Calculated properties

C₇H₄N₂O₂ (P2₁2₁2₁) by r2SCAN with spin–orbit coupling → spin-splitting energy ΔE (VB) 0.00 meV, SOC-induced conduction-band spin splitting 0.00 meV
Cs₂ZnSnCl₆ (Fm-3m) by r2SCAN with spin–orbit coupling → spin-splitting energy ΔE (VB) 0.00 meV, valence-band spin-splitting constant 0.00 eV Å, SOC-induced conduction-band spin splitting 0.00 meV, CB spin-splitting coefficient α 0.00 eV Å
C16H14Cu2I2S2 (P-1) by r2SCAN with spin–orbit coupling → spin-splitting energy ΔE (VB) 0.00 meV, valence-band spin-splitting constant 0.00 eV Å, SOC-induced conduction-band spin splitting 0.00 meV, CB spin-splitting coefficient α 0.00 eV Å
thallium bismuth ditelluride (R-3m) by r2SCAN with spin–orbit coupling → spin-splitting energy ΔE (VB) 0.00 meV, valence-band spin-splitting constant 0.00 eV Å, SOC-induced conduction-band spin splitting 0.00 meV, CB spin-splitting coefficient α 0.00 eV Å
La₂ThS₅ (Pnma) by r2SCAN with spin–orbit coupling → spin-splitting energy ΔE (VB) 0.00 meV, valence-band spin-splitting constant 0.00 eV Å, SOC-induced conduction-band spin splitting 0.00 meV, CB spin-splitting coefficient α 0.00 eV Å
NaTl₂SbO₆ (R3) by r2SCAN with spin–orbit coupling → spin-splitting energy ΔE (VB) 12 meV, valence-band spin-splitting constant 0.07 eV Å, SOC-induced conduction-band spin splitting 0.00 meV, CB spin-splitting coefficient α 0.11 eV Å
Rb₂S₂O₃·H₂O (C2/m) by r2SCAN with spin–orbit coupling → spin-splitting energy ΔE (VB) 0.00 meV, valence-band spin-splitting constant 0.00 eV Å, SOC-induced conduction-band spin splitting 0.00 meV, CB spin-splitting coefficient α 0.00 eV Å
Na₂HF (R-3m) by r2SCAN with spin–orbit coupling → spin-splitting energy ΔE (VB) 0.00 meV, valence-band spin-splitting constant 0.00 eV Å, SOC-induced conduction-band spin splitting 0.00 meV, CB spin-splitting coefficient α 0.00 eV Å
Cs₃TeO₃F₃ (R3) by r2SCAN with spin–orbit coupling → spin-splitting energy ΔE (VB) 0.00 meV, SOC-induced conduction-band spin splitting 0.00 meV
Ag5Br4F (R3m) by r2SCAN with spin–orbit coupling → spin-splitting energy ΔE (VB) 0.00 meV, SOC-induced conduction-band spin splitting 0.00 meV
Cs2PdBrCl3 (Amm2) by r2SCAN with spin–orbit coupling → spin-splitting energy ΔE (VB) 0.00 meV, SOC-induced conduction-band spin splitting 0.00 meV
SrZnOTe (Pnma) by r2SCAN with spin–orbit coupling → spin-splitting energy ΔE (VB) 0.00 meV, valence-band spin-splitting constant 0.00 eV Å, SOC-induced conduction-band spin splitting 0.00 meV, CB spin-splitting coefficient α 0.00 eV Å
KTlTiO₃ (C2/c) by r2SCAN with spin–orbit coupling → spin-splitting energy ΔE (VB) 0.00 meV, valence-band spin-splitting constant 0.00 eV Å, SOC-induced conduction-band spin splitting 0.00 meV, CB spin-splitting coefficient α 0.00 eV Å
Cs₂PtBr₂Cl₂ (Pmm2) by r2SCAN with spin–orbit coupling → spin-splitting energy ΔE (VB) 0.00 meV, valence-band spin-splitting constant 0.06 eV Å, SOC-induced conduction-band spin splitting 0.00 meV
C11H9N3 (P-1) by r2SCAN with spin–orbit coupling → spin-splitting energy ΔE (VB) 0.00 meV, valence-band spin-splitting constant 0.00 eV Å, SOC-induced conduction-band spin splitting 0.00 meV, CB spin-splitting coefficient α 0.00 eV Å
zirconium phosphite (P-3) by r2SCAN with spin–orbit coupling → spin-splitting energy ΔE (VB) 0.00 meV, valence-band spin-splitting constant 0.00 eV Å, SOC-induced conduction-band spin splitting 0.00 meV, CB spin-splitting coefficient α 0.00 eV Å
NaAc2InTe4 (P2/m) by r2SCAN with spin–orbit coupling → spin-splitting energy ΔE (VB) 0.00 meV, valence-band spin-splitting constant 0.00 eV Å, SOC-induced conduction-band spin splitting 0.00 meV, CB spin-splitting coefficient α 0.00 eV Å
BaSn(AsO₄)₂ (C2/m) by r2SCAN with spin–orbit coupling → spin-splitting energy ΔE (VB) 0.00 meV, valence-band spin-splitting constant 0.00 eV Å, SOC-induced conduction-band spin splitting 0.00 meV, CB spin-splitting coefficient α 0.00 eV Å
lead zirconate titanate 50/50 (R3) by r2SCAN with spin–orbit coupling → spin-splitting energy ΔE (VB) 6 meV, SOC-induced conduction-band spin splitting 7 meV, CB spin-splitting coefficient α 0.15 eV Å
Zr2TeSe3 (Cc) by r2SCAN with spin–orbit coupling → spin-splitting energy ΔE (VB) 0.00 meV, SOC-induced conduction-band spin splitting 0.00 meV, CB spin-splitting coefficient α 0.06 eV Å
Cd₄ZnS₅ (R3m) by r2SCAN with spin–orbit coupling → spin-splitting energy ΔE (VB) 1 meV, SOC-induced conduction-band spin splitting 0.00 meV
RbAc₂PaS₆ (R3) by r2SCAN with spin–orbit coupling → spin-splitting energy ΔE (VB) 10 meV, valence-band spin-splitting constant 0.14 eV Å, SOC-induced conduction-band spin splitting 28 meV
Cu₂ZrTeSe₂ (C2/m) by r2SCAN with spin–orbit coupling → spin-splitting energy ΔE (VB) 0.00 meV, valence-band spin-splitting constant 0.00 eV Å, SOC-induced conduction-band spin splitting 0.00 meV, CB spin-splitting coefficient α 0.00 eV Å
Li₆Sr₃Nb₂O₁₁ (Pmma) by r2SCAN with spin–orbit coupling → spin-splitting energy ΔE (VB) 0.00 meV, valence-band spin-splitting constant 0.00 eV Å, SOC-induced conduction-band spin splitting 0.00 meV, CB spin-splitting coefficient α 0.00 eV Å